DFT results

HSE06 hybrid DFT run on SiSnTe3 in C2/m finished: calculated least direct gap = 0.59 eV
HSE06 hybrid DFT run on Au3O2(CO3)2 in P21/c finished: calculated least direct gap = 1.12 eV, calculated band gap with spin-orbit coupling = 1.06 eV
HSE06 hybrid DFT run on B2Gd2GeO8 in Pbcn finished: calculated least direct gap = 6.67 eV
HSE06 hybrid DFT run on Mg3HgTe4 in P-43m finished: calculated least direct gap = 1.98 eV
HSE06 hybrid DFT run on Na4LiIO6 in C2/m finished: calculated least direct gap = 4.41 eV, calculated band gap with spin-orbit coupling = 4.15 eV, calculated least direct gap with spin-orbit coupling = 4.42 eV
HSE06 hybrid DFT run on GdScO3 in P63/mmc finished: calculated least direct gap = 4.81 eV
HSE06 hybrid DFT run on CoCuO4Tl2 in Fddd finished: calculated least direct gap = 1.73 eV, calculated band gap with spin-orbit coupling = 1.58 eV
HSE06 hybrid DFT run on Ca5ClO12V3 apatite finished: calculated least direct gap = 5.42 eV, calculated band gap with spin-orbit coupling = 5.39 eV
HSE06 hybrid DFT run on Ca2F6Hg in Immm finished: calculated least direct gap = 5.10 eV, calculated band gap with spin-orbit coupling = 4.91 eV, calculated least direct gap with spin-orbit coupling = 4.94 eV
HSE06 hybrid DFT run on Co4B6O13 in I-43m finished: calculated least direct gap = 4.83 eV
r2SCAN+U run on F5MgOW in P4 finished: calculated least direct gap = 1.86 eV
HSE06 hybrid DFT run on O4SSr in Cmcm finished: calculated least direct gap = 8.05 eV, calculated band gap with spin-orbit coupling = 7.72 eV
HSE06 hybrid DFT run on ordered Mg0.8Zn0.2Te in R3m finished: calculated least direct gap = 2.56 eV, calculated band gap with spin-orbit coupling = 2.27 eV
HSE06 hybrid DFT run on Ag2BaF2S2Sr in P4mm finished: calculated least direct gap = 2.39 eV, calculated band gap with spin-orbit coupling = 2.38 eV
HSE06 hybrid DFT run on Ag2Br6Cd4I18Mg7 in P312 finished: calculated least direct gap = 3.58 eV
r2SCAN+U run on Nb3O6Ti in R-3 finished: calculated least direct gap = 0.94 eV, calculated band gap with spin-orbit coupling = 0.76 eV
HSE06 hybrid DFT run on Cu2S2Se2SnZn in C2 finished: calculated least direct gap = 0.89 eV, calculated band gap with spin-orbit coupling = 0.85 eV
HSE06 hybrid DFT run on BaLaCdTaO6 in Cm finished: calculated least direct gap = 5.32 eV, calculated band gap with spin-orbit coupling = 5.20 eV, calculated least direct gap with spin-orbit coupling = 5.27 eV
HSE06 hybrid DFT run on As2Ba2OSr2 in I4/mmm finished: calculated least direct gap = 1.19 eV, calculated band gap with spin-orbit coupling = 1.07 eV
r2SCAN meta-GGA run on AuCuS in Cmcm finished: calculated least direct gap = 1.03 eV, calculated band gap with spin-orbit coupling = 0.85 eV
HSE06 hybrid DFT run on Ag3F6In in P2_1/c finished: calculated least direct gap = 2.73 eV, calculated band gap with spin-orbit coupling = 2.65 eV
HSE06 hybrid DFT run on La2SnSe4 in C2/m finished: calculated least direct gap = 1.78 eV, calculated band gap with spin-orbit coupling = 1.46 eV, calculated least direct gap with spin-orbit coupling = 1.74 eV
HSE06 hybrid DFT run on BaCrO10Si4 in P4/ncc finished: calculated least direct gap = 4.26 eV
HSE06 hybrid DFT run on K3O7Si2Tm in P6_3/mcm (remark: 4f levels left out) finished: calculated least direct gap = 5.40 eV
HSE06 hybrid DFT run on Ba3Mn2NbO9 in C2/m finished: calculated least direct gap = 1.76 eV
HSE06 hybrid DFT run on Br2HTb in P6_3/mmc (remark: 4f levels left out) finished: calculated least direct gap = 4.78 eV
r2SCAN+D4 run on α-KNO3 finished: calculated least direct gap = 3.50 eV
HSE06 hybrid DFT run on ruarsite (AsRuS) in P2_1/c finished: calculated least direct gap = 1.94 eV, calculated band gap with spin-orbit coupling = 1.54 eV; vs measured: optical gap 1.2 eV (arsenopyrite type, 298 K, approximate, diffuse reflectance)
HSE06 hybrid DFT run on C15H9BrN2O3S in P-1 finished: calculated least direct gap = 2.95 eV, calculated band gap with spin-orbit coupling = 2.93 eV
HSE06 hybrid DFT run on Br6CeKLi in P-31c finished: calculated least direct gap = 2.67 eV, calculated band gap with spin-orbit coupling = 2.43 eV, calculated least direct gap with spin-orbit coupling = 2.43 eV
HSE06 hybrid DFT run on Li2NpO4 in Pnma finished: calculated least direct gap = 3.71 eV
HSE06 hybrid DFT run on Ba2O6PdZr in Fm-3m finished: calculated least direct gap = 2.81 eV, calculated band gap with spin-orbit coupling = 2.77 eV